Zr$_6$Pt$_7$Al$_{16}$(111) surface [No. 225], terminated by 3 Zr over 3 Al by DFT-r2SCAN → work function 4.08 eV
CrSn$_3$Se$_6$(10$\bar{1}$1) surface [No. 146], terminated by Sn over Se by r2SCAN+rVV10 → work function 4.88 eV
Sc$_3$Hf$_2$Sb$_3$(0001) surface [No. 193] by r2SCAN+rVV10 → work function 3.24 eV
BaMg$_4$Si$_2$(221) surface [No. 136] by DFT-r2SCAN → work function 3.36 eV